DFT results

[PET-OMat-S (machine-learned potential)] scandium indium gallium nitride (Sc₂InGaN₄) (space group Amm2), [100] axis strained by -3.6%, remaining dimensions unchanged: energy relative to the unstrained cell = 13.53 meV/atom, uniaxial stress, positive in tension = -8.729 GPa
[DFT-r2SCAN] ordered Cs₀.₂K₀.₈H (space group C2/m), -1.5% (001) biaxial strain, out-of-plane dimension fixed: energy relative to the unstrained cell = 1.167 meV/atom, mean in-plane stress, positive in tension = -0.527 GPa
[SevenNet-l3i5 (machine-learned potential)] Ru-Al compound Ru₂Al₃ (space group I4/mmm), +0.75% axial strain in the [100] direction: energy relative to the unstrained cell = 0.190 meV/atom, uniaxial stress, positive in tension = 0.552 GPa
[r²SCAN+D3(BJ)] 3R-WS2 (space group R3m), +1.5% shear strain between [1-100] and [11-20]: energy relative to the unstrained cell = 1.255 meV/atom, shear stress = 1.486 GPa
[SOGGA] CdHg2ZnTe4 (space group I-4), +1.6% biaxial strain in the (001) plane, other dimensions held: energy relative to the unstrained cell = 4.506 meV/atom, mean in-plane stress, positive in tension = 1.418 GPa
[PET-OMat-S+D3(BJ) (machine-learned potential)] chalcopyrite ZnSiP₂, -0.8% biaxial strain parallel to (001): energy relative to the unstrained cell = 1.074 meV/atom, mean in-plane stress, positive in tension = -1.188 GPa
[DFT-PBEsol] zinc titanium oxide (ZnTiO₃) (space group Cmc2₁), [010] axis strained by +3%, remaining dimensions unchanged: energy relative to the unstrained cell = 5.763 meV/atom, uniaxial stress, positive in tension = 5.657 GPa
[DFT-PBEsol] thallium barium tin telluride (Tl₂BaSn₂Te₄) (space group C2/m), +3% axial strain in the [010] direction: energy relative to the unstrained cell = 3.540 meV/atom, uniaxial stress, positive in tension = 1.075 GPa
[DFT (LDA)] SiSe2 (space group P-3m1), +0.75% biaxial strain in the (0001) plane: energy relative to the unstrained cell = 1.384 meV/atom, mean in-plane stress, positive in tension = 1.451 GPa
[r²SCAN+D3(BJ)] ZrSn₂S₄Se₂ (space group Cm), +1.5% biaxial strain parallel to (010): energy relative to the unstrained cell = 2.367 meV/atom, mean in-plane stress, positive in tension = 1.004 GPa
[DFT-PBEsol] PbTiF6 (space group Fm-3m), -3% uniaxial strain along [001]: energy relative to the unstrained cell = 8.832 meV/atom, uniaxial stress, positive in tension = -5.054 GPa
[rVV10] Sb2PTe3 (space group Cm), +1% uniaxial strain along [001] (remark: doubtful: the cells may differ in a second way, such as a distortion that only some of them made, so their differences needn't come from the stated change): energy relative to the unstrained cell = -0.660 meV/atom, uniaxial stress, positive in tension = 0.382 GPa
[DFT-r2SCAN] CsRbV2N4 (space group F-43m), -1% uniaxial strain along [110]: energy relative to the unstrained cell = 0.707 meV/atom, uniaxial stress, positive in tension = -1.273 GPa
[DFT-r2SCAN] rubidium potassium lanthanum bromide (RbK₂LaBr₆) (space group R3), +0.5% biaxial strain parallel to (0001): energy relative to the unstrained cell = 0.120 meV/atom, mean in-plane stress, positive in tension = 0.093 GPa
[DFT-PBEsol] gallium phosphide (GaP) (space group R3̄m), under +1.5% shear between [112̄0] and [11̄00]: energy relative to the unstrained cell = 0.774 meV/atom, shear stress = 0.813 GPa
[DFT-r2SCAN] LiLa2TaO6 (space group P21/c), +3.6% shear strain between [100] and [010]: energy relative to the unstrained cell = 2.538 meV/atom, shear stress = 1.748 GPa